Simulation summary

Task: estimate the PET-MAD-S 1.6 (machine-learned potential) result for HfSnH4 (space group R-3m).
Answer: unit cell volume (hexagonal axes) 198.5 Å³ and number of formula units Z 3

Task: estimate the r2SCAN+D3(BJ) result for Tl2H2TeSe (space group P-1).
Answer: unit cell volume (Z = 2) 337.6 Å³

Task: estimate the r2SCAN result for Mg4ZnS2Se3 (space group Imm2).
Answer: unit cell volume (20 atoms) 481.6 Å³

Task: estimate the HSE06 result for Ba2CaB2Se5S (space group P1).
Answer: unit cell volume (Z = 1) 299.2 Å³

Q: What does r2SCAN+D3(BJ) give for Bi4SeS2Te3 (space group Pm)?
A: The unit cell volume is 616.6 Å³ and the number of formula units Z is 2.

Q: What does LDA give for Ba2CuAl (space group R3m)?
A: The unit cell volume (hexagonal axes, Z = 3) is 417.6 Å³.

Q: What does OFR2 give for LaPdGe2Si (space group I4mm)?
A: The unit cell volume (Z = 2) is 192.4 Å³.

Task: estimate the r2SCAN result for Cs2PoF6 (space group P-3m1).
Answer: unit cell volume (Z = 1) 186.0 Å³

Q: What does r2SCAN give for MgZn2Hg3S5Se (space group Cm)?
A: The unit cell volume (Z = 2) is 568.1 Å³.

Q: What does r2SCAN give for PtNiAl2 (space group Cm)?
A: The unit cell volume (Z = 2) is 107.1 Å³ and the volume per atom is 13.39 Å³.

Task: estimate the PET-OMat-S (machine-learned potential) result for rock-salt YSb (space group Fm-3m).
Answer: unit cell volume 239.2 Å³, number of formula units Z 4 and volume per atom 29.91 Å³

Task: estimate the PET-OMat-S (machine-learned potential) result for Hf4NiPtSi6 (space group Fmm2).
Answer: unit cell volume (Z = 4) 777.0 Å³